Computed values

Compound; Space group; System; Theory; Longest distance from Te to its first shell of neighbours [Å]; Strain normal to the (010) plane [%]
HfSe2Te6Zr3; P2/m; biaxial ε∥ = +1.2%, (010) plane; r²SCAN+rVV10; 2.928; -0.344